Calculated properties

BaAgIn3 (space group I4mm) by DFT (r2SCAN) -> absorption of a small sphere in water (400 to 700 nm) 17 μm²/μm³, absorption of a small sphere in water (700 to 1350 nm) 5.7 μm²/μm³
LiPd2Pb (space group Fm-3m, #225) by DFT (r2SCAN) -> absorption of a small sphere in water (400 to 700 nm) 35 μm²/μm³, absorption of a small sphere in water (700 to 1350 nm) 3.5 μm²/μm³
ErMnNi4 (space group F-43m) by DFT (r2SCAN) -> absorption of a small sphere in water (400 to 700 nm) 18 μm²/μm³, absorption of a small sphere in water (700 to 1350 nm) 3.5 μm²/μm³
YPd3Zn2 (space group P6_3/mmc, #194) by DFT (r2SCAN) -> absorption of a small sphere in water (400 to 700 nm) 26 μm²/μm³, absorption of a small sphere in water (700 to 1350 nm) 4.5 μm²/μm³
MgHfCuAu (space group F-43m, #216) by DFT (r2SCAN) -> absorption of a small sphere in water (400 to 700 nm) 23 μm²/μm³, absorption of a small sphere in water (700 to 1350 nm) 5.8 μm²/μm³
Cu3ZnFe4O12 (space group Im-3, #204) by r2SCAN+U -> absorption of a small sphere in water (400 to 700 nm) 14 μm²/μm³, absorption of a small sphere in water (700 to 1350 nm) 7.9 μm²/μm³
Ca4PdPt2Ag (space group R-3m) by DFT (r2SCAN) -> absorption of a small sphere in water (400 to 700 nm) 32 μm²/μm³, absorption of a small sphere in water (700 to 1350 nm) 3.8 μm²/μm³
Cs2Se2Cl (space group C2/m) by r2SCAN+rVV10 -> absorption of a small sphere in water (400 to 700 nm) 12 μm²/μm³, absorption of a small sphere in water (700 to 1350 nm) 7.7 μm²/μm³
Fe3Co5 (space group R-3m, #166) by DFT (r2SCAN) -> absorption of a small sphere in water (400 to 700 nm) 14 μm²/μm³, absorption of a small sphere in water (700 to 1350 nm) 6.1 μm²/μm³